{"compound": "SrGe2Sb2", "space_group": "C2/m", "method": "r2SCAN", "bulk modulus [GPa]": 41}
{"compound": "ScInAl2N4", "space_group": "R-3m", "method": "PBEsol", "bulk modulus [GPa]": 224}